{"compound": "La6MnTe2", "space_group": "P-62m", "method": "r²SCAN+rVV10", "remark": "metallic, and in good metals electrons carry most of the heat", "bulk modulus divided by modulus of rigidity": 1.95, "P-wave velocity V_P [km s⁻¹]": 3.24, "speed of sound (transverse waves) [km s⁻¹]": 1.79, "average speed of sound [km s⁻¹]": 1.99, "Debye temperature θ_D [K]": 187, "minimum lattice thermal conductivity [W/mK]": 0.38}